We ran SevenNet-0 (machine-learned potential) on Al2GaO6Sc in No. 146 and found that its volume of the unit cell (hexagonal axes, Z = 3) is 295.1 Å³ and its volume per atom is 9.835 Å³.